Calculated properties

When Ba3P4(010) (Fdd2) on an AlInN2(100) (Pmc2_1) [wurtzite (11-20)] substrate is calculated with r²SCAN+rVV10, the work of separation per unit area is 0.960 J/m2, the minimum interfacial distance is 2.56 Å and the dipole-induced potential shift at the interface is -0.938 eV.

When CuS2(100) (Pa-3) on an InN(10-10) (P6_3mc) substrate is calculated with r²SCAN+rVV10 (remark: this method failed a lab check: work of separation), the work of separation per unit area is 1.15 J/m2.

We ran r²SCAN+rVV10 on P-4m2 AlGaAs2(100) [zincblende (110)] on P-4m2 InGaP2(112) [zincblende (110)], fit 3 and found that its work of separation per unit interface area is 1.97 J/m2, its minimum distance across the interface is 2.36 Å and its dipole-induced energy shift at the interface is -0.02 eV.

When NbSb2(001) (C2/m) on a Zr3GeO8(001) (I-42m) substrate is calculated with r²SCAN+rVV10 (remark: this method failed a lab check: work of separation), the work of separation per unit area is 1.78 J/m2.

When CdSnAs2(110) (I-42d) on an AgGaTe2(110) (I-42d) substrate is calculated with r²SCAN+rVV10, the work of separation per unit interface area is 1.07 J/m2, the minimum distance across the interface is 2.42 Å and the dipole-induced energy shift at the interface is -0.04 eV.

When P-6m2 WC(10-10) on I4/mmm Gd2BiO2(001), fit 2 is calculated with r²SCAN+rVV10, the work of separation per unit area is 3.45 J/m2, the minimum interfacial distance is 2.44 Å and the work function of the film minus that of the substrate is 1.40 eV.

When Ti5Si3(0001) (P6_3/mcm) on a Bi2O2S(110) (Pnnm) substrate is calculated with r²SCAN+rVV10 (remark: this method failed a lab check: work of separation), the work of separation per unit area is 3.19 J/m2.

We ran r²SCAN+rVV10 on F-43m ZnSe(110) on Pnma Sb2Se3(100) and found that its work of separation per unit area is 0.285 J/m2, its minimum interfacial distance is 2.64 Å and its dipole-induced potential shift at the interface is 0.834 eV.

When NaInS2(10-11) (R-3m) on an YOF(0001) (R-3m) substrate is calculated with r²SCAN+rVV10, the work of separation per unit area is 0.382 J/m2, the minimum interfacial distance is 2.23 Å and the dipole-induced potential shift at the interface is -0.337 eV.

We ran r²SCAN+rVV10 on ZrN(100) (Fm-3m) on a MoC(10-10) (P-6m2) substrate and found that its work of separation per unit area is 3.22 J/m2, its minimum interfacial distance is 2.26 Å and its work function of the film minus that of the substrate is -3.23 eV.

We ran r²SCAN+rVV10 on CuAl(001) (C2/m) on a CaZrO3(001) (Pnma) substrate, coincidence cell 2 (remark: this method failed a lab check: work of separation) and found that its work of separation per unit area is 1.53 J/m2.

When MgI2(0001) (P-3m1) on a SnF3(111) (Fm-3m) substrate is calculated with r²SCAN+rVV10, the work of separation per unit area is 0.136 J/m2, the minimum interfacial distance is 3.35 Å and the dipole-induced potential shift at the interface is -0.231 eV.

When Ir2Si(100) (Pnma) on a BaO(100) (Fm-3m) substrate is calculated with r²SCAN+rVV10 (remark: this method failed a lab check: work of separation), the work of separation per unit area is 1.87 J/m2.

We ran r²SCAN+rVV10 on SrGeO3(10-1) (C2/c) on an YOF(0001) (R-3m) substrate and found that its work of separation per unit area is 0.61 J/m2, its minimum interfacial distance is 2.26 Å and its dipole-induced potential shift at the interface is 0.04 eV.

We ran r²SCAN+rVV10 on SrO(100) (Fm-3m) on a MgO(100) (Fm-3m) substrate and found that its work of separation per unit area is 0.521 J/m2, its minimum interfacial distance is 2.21 Å and its dipole-induced potential shift at the interface is -0.793 eV.

We ran r²SCAN+rVV10 on I4/mmm BaO2(110) on P21/c HfO2(10-1) and found that its work of separation per unit area is 1.23 J/m2, its minimum interfacial distance is 2.12 Å and its dipole-induced potential shift at the interface is -1.72 eV.

We ran r²SCAN+rVV10 on SrRuO3(010) (Pnma) on an Al(100) (Fm-3m) substrate and found that its work of separation per unit area is 4.06 J/m2, its minimum interfacial distance is 1.77 Å and its work function of the film minus that of the substrate is 0.558 eV.

When SrHCl(001) (P4/nmm) on an Ag2ZnSiS4(010) (Pc) substrate is calculated with r²SCAN+rVV10, the work of separation per unit area is 0.284 J/m2, the minimum interfacial distance is 3.16 Å and the dipole-induced potential shift at the interface is 0.0668 eV.

When Na(110) (Im-3m) on a CaTi2O4(001) (Cmcm) substrate is calculated with r²SCAN+rVV10, the work of separation per unit area is 0.745 J/m2, the minimum interfacial distance is 2.29 Å and the work function of the film minus that of the substrate is 0.118 eV.

We ran r²SCAN+rVV10 on Sr3SiO5(100) (P4/ncc) on a SrMg2As2(10-11) (P-3m1) substrate and found that its work of separation per unit area is 1.09 J/m2, its minimum interfacial distance is 1.96 Å and its dipole-induced potential shift at the interface is -2.40 eV.

We ran r²SCAN+rVV10 on Ba2ZrS4(001) (I4/mmm) on a GaAs(100) (F-43m) substrate and found that its work of separation per unit area is 0.598 J/m2, its minimum interfacial distance is 2.35 Å and its dipole-induced potential shift at the interface is -1.76 eV.

We ran r²SCAN+rVV10 on ScSe(100) (Fm-3m) on an Au(100) (Fm-3m) substrate and found that its work of separation per unit area is 1.77 J/m2, its minimum interfacial distance is 2.63 Å and its work function of the film minus that of the substrate is -2.14 eV.

We ran r²SCAN+rVV10 on YCu5(10-10) (P6/mmm) on a SnO2(101) (P4_2/mnm) substrate, coincidence cell 2 (remark: this method failed a lab check: work of separation) and found that its work of separation per unit area is 3.57 J/m2.

We ran r²SCAN+rVV10 on TbAsO4(100) (I4_1/amd) on a MoTe2(0001) (P6_3/mmc) substrate and found that its work of separation per unit area is 0.369 J/m2, its minimum interfacial distance is 3.16 Å and its dipole-induced potential shift at the interface is 0.122 eV.

We ran r²SCAN+rVV10 on Pnma NiSi(011) on Fm-3m YP(100) and found that its work of separation per unit area is 1.81 J/m2, its minimum interfacial distance is 2.26 Å and its work function of the film minus that of the substrate is 0.80 eV.

When Pm-3m VRh3(100) on Pnnm FeAs2(101) is calculated with r²SCAN+rVV10 (remark: this method failed a lab check: work of separation), the work of separation per unit area is 4.16 J/m2.

When I-4 Ti3Ge(110) on R-3c Al2O3(01-12) is calculated with r²SCAN+rVV10 (remark: this method failed a lab check: work of separation), the work of separation per unit area is 2.43 J/m2.

We ran r²SCAN+rVV10 on Cr(110) (Im-3m) on a NbFeSb(110) (F-43m) substrate (remark: this method failed a lab check: work of separation) and found that its work of separation per unit area is 4.48 J/m2.

We ran r²SCAN+rVV10 on InSe(0001) (R3m) on an AgGaSe2(110) (I-42d) substrate and found that its work of separation per unit area is 0.19 J/m2, its minimum interfacial distance is 3.37 Å and its dipole-induced potential shift at the interface is 0.00 eV.

When GaAs(110) (F-43m) on an AlAs(110) (F-43m) substrate is calculated with r²SCAN+rVV10, the work of separation per unit area is 1.83 J/m2, the minimum interfacial distance is 2.45 Å and the dipole-induced potential shift at the interface is 0.0765 eV.

We ran r²SCAN+rVV10 on TiIr3(111) (Pm-3m) on a CoPt(101) (P4/mmm) substrate and found that its work of separation per unit area is 4.92 J/m2, its minimum interfacial distance is 2.58 Å and its work function of the film minus that of the substrate is 0.10 eV.

We ran r²SCAN+rVV10 on P-6m2 MoC(10-10) on Fm-3m TiN(100), fit 2 and found that its work of separation per unit area is 2.28 J/m2, its minimum interfacial distance is 2.15 Å and its work function of the film minus that of the substrate is 2.71 eV.